First-principles data

crystal	symmetry	case	lab value	method	remark	result
Ag₃Ir₂LiO₆	#12	-	-	r²SCAN	-	rms atomic displacement of lithium per Cartesian direction at 0 K 0.096 angstrom; rms atomic displacement of silver per Cartesian direction at 0 K 0.042 angstrom; rms atomic displacement of iridium per Cartesian direction at 0 K 0.028 angstrom; rms atomic displacement of oxygen per Cartesian direction at 0 K 0.056 angstrom
Sr2P6O17	P21	-	-	HSE06	-	ε∞ 2.46; refractive index n 1.57; Δn 0.007; sub-bandgap reflectance 0.049; electronic polarizability αe 26.0 Å³ per formula unit
CFO₃Rb₂Tl	#11	-	-	LDA	-	atomic volume 16.8 A^3/atom
O₁₉Sr₄Ta₆	#197	-	-	G0W0 from r2SCAN	-	minimum vertical gap from one-shot GW before the excitonic correction 4.63 eV
Al4PAsSb2	Pmm2	-	-	r²SCAN	-	min. optical phonon freq. at Γ (imag. as negative) 63.27 1/cm
RbSrRhF6	P312	-	-	r²SCAN	-	D_calc 4.168 g/cm³; mean nearest-neighbour (NN) spacing 2.123 angstrom; a-axis length 5.967 angstrom; lattice parameter c 5.039 angstrom; mean distance between the rubidium site and the 6 closest atoms 2.623 angstrom
ZnTe (zinc telluride)	-	Cr atom occupying a Zn lattice site, at the chemical potential limit most favorable to the defect	-	r2SCAN+rVV10 with HSE06 band edges	further charges may be stable	defect formation energy at the valence band maximum (q = +2) 1.02 eV; defect formation energy at the valence band maximum (q = +1) 0.52 eV; defect formation energy at the valence band maximum (q = 0) 0.91 eV; defect formation energy at the valence band maximum (q = -1) 2.15 eV
Ag₂HgS₃SeSn	#8	-	-	HSE06 with spin-orbit coupling where it matters, averaged at 300 K, over all directions	-	average effective mass of holes with the HSE06 hybrid functional 0.67 m_0
CuAsO4	C2/c	-	-	r²SCAN	-	atomic volume 13.5 A^3/atom
AcMg2NbN4	Pmn21	-	-	HSE06	-	computed minimum direct band gap 3.28 eV; computed Eg^SOC 2.98 eV; computed minimum direct band gap with spin-orbit coupling 3.16 eV
kesterite Ag₂GeS₄Zn	#82	-	Ag2GeS4Zn (tetragonal): density 4.6799 g/cm³ (calculated from X-ray cell)	r²SCAN	-	D_calc 4.66 g/cm³; signed distance to the hull of all other phases (positive above) -19 meV per atom; E_coh per atom 3.33 eV per atom
P63/mmc MoS2(0001) on Pm-3m CsPbF3(110)	-	-	-	r2SCAN+rVV10	-	separation work 0.269 J/m2; minimum atom–atom distance between film and substrate 3.07 angstrom; dipole-induced potential shift at the interface 0.0447 eV
orthorhombic potassium calcium trifluoride	#62	native F interstitial	-	r2SCAN with HSE06 band edges	-	zero-phonon line for electron capture in charge state 0 6.42 eV; Franck–Condon shift for electron capture at charge 0 2.69 eV; average phonon energy for electron capture in charge state 0 54 meV; Huang–Rhys factor (lower bound) for electron capture in the 0 charge state 50.0; classical barrier for electron capture by multiphonon emission at a center of charge 0 1.29 eV; free-to-bound emission peak (radiative electron capture, initial q = 0) 3.73 eV
Na₁₀Sn₁₂Sr	#217	-	-	r²SCAN	signs depend on the cell's orientation	e14 component of the piezoelectric stress tensor -0.16 C/m2
CaS₄Sc₂	#63	-	-	r²SCAN	-	D_calc 2.95 g/cm³; E_coh per atom 5.40 eV per atom
Ba₃P₄	#43	-	-	r2SCAN+rVV10	-	elastic shear modulus 21.4 GPa; Young modulus 54.5 GPa; Poisson ratio 0.27; D_calc 4.26 g/cm³; bulk modulus of elasticity 39.5 GPa; elastic anisotropy index Aᵁ 0.24
4H-carborundum	#186	(11-20) slab	SiC (4H, P63mc): surface electron affinity 3.2 eV; SiC (phase not stated): surface ionisation energy 6.46 eV (p-type; sum of electron affinity and band gap)	band alignment in G0W0 (on r2SCAN's bands)	-	surface ionisation potential of the most stable crystal face from one-shot GW 6.95 eV; surface electron affinity χ at the G_0W_0 level 3.48 eV
β-trisilicon tetranitride	-	Mg–Si defect pair (Mg_Si–Si_N)	-	HSE06	-	charge-state transition level (+1/+3) referenced to the VBM 1.98 eV; charge-state transition level (+1/+3) under the CBM 3.79 eV; charge-state transition level (0/+1) referenced to the VBM 3.03 eV; charge-state transition level (0/+1) under the CBM 2.74 eV; charge-state transition level (−1/0) referenced to the VBM 3.62 eV; charge-state transition level (−1/0) under the CBM 2.15 eV
AsTe₃	#65	-	-	r2SCAN+rVV10	-	electron occupation of the 5p subshell per tellurium atom 4.0; DOS-weighted average of E − EF over occupied Te 5p states -3.51 eV
AgCu₃	#129	-	-	r²SCAN	-	critical temperature for superconductivity with Coulomb parameter μ* = 0.10 0.00 K; critical temperature for superconductivity with Coulomb parameter μ* = 0.16 0.00 K
CuInCr4Se8	F-43m	-	-	r2SCAN shifted to the HSE06 gap	-	direct absorption coefficient at 589 nm 28 per μm; limiting efficiency of a 0.5-micrometre-thick solar cell based on the direct absorption spectrum 12.3 %
Ag₇Cu₂	#139	-	-	r²SCAN	-	CIE L* 94; color coordinate a* 0.00; colour coordinate b* 18; C*ab 18
tapiolite ferrous tantalate	-	-	density 7.9 g/cm³ (tapiolite, 298 K)	r2SCAN+U	-	elastic shear modulus 88.2 GPa; Young modulus 231 GPa; Poisson ratio 0.31; D_calc 8.15 g/cm³; bulk modulus of elasticity 205 GPa; elastic anisotropy index Aᵁ 1.1
Cl₅Cs₂OW	#107	-	-	r2SCAN+U+rVV10	-	me* in the ab plane 9.0 m_0; me* along c 4.1 m_0
PtSe₄Ti	#10	-	-	PET-OMat-S (machine-learned potential)	doubtful: it includes the strain energy of another functional's geometry	ΔEf -0.67 eV per atom
FePt₉Ti₂	#123	-	-	r²SCAN	-	mean Ti Bader volume 8.7 Å^3; mean Fe Bader volume 9.8 Å^3; mean Pt Bader volume 16.9 Å^3
hexagonal BN(0001)/CuAlS₂(101) heterojunction	-	-	-	r2SCAN+rVV10 with HSE06 band edges	-	valence band step from CuAlS₂ to BN -0.31 eV; conduction band step from CuAlS₂ to BN 2.07 eV
S₂Se₃Sn₃Ti	#156	-	-	r2SCAN+rVV10	-	min. optical phonon freq. at Γ (imag. as negative) 19.33 1/cm
glassy In₂O₃–Al₂O₃–SiO₂ (71.6 mol% In₂O₃, 11.9 mol% Al₂O₃, 16.5 mol% SiO₂)	-	-	-	r2SCAN+rVV10	a learned potential made the glass	harmonic vibrational heat capacity per unit mass at 100 K 0.174 J/(g K); harmonic vibrational heat capacity per unit mass at 150 K 0.254 J/(g K); harmonic vibrational heat capacity per unit mass at 200 K 0.316 J/(g K); harmonic vibrational heat capacity per unit mass at 250 K 0.363 J/(g K); harmonic vibrational heat capacity per unit mass at 300 K 0.398 J/(g K); harmonic vibrational heat capacity per unit mass at 400 K 0.443 J/(g K)
CuInLa₂S₅	#62	T = 300 K	-	r²SCAN	-	median mean free path (MFP) of heat-conducting phonons 16 nm; median phonon group velocity (heat-carrying modes) 2.2 km/s; τ_median of heat-conducting phonons 7.9 ps
Hg₃SeTe₂	#44	-	-	HSE06	-	computed bandgap energy 0.00 eV
HgSeTe₂Zn₂	#21	-	-	r2SCAN+SOC	-	near-Fermi-level density of states (DOS, window half-width ≈ 0.2 eV) 0.019 states/eV per atom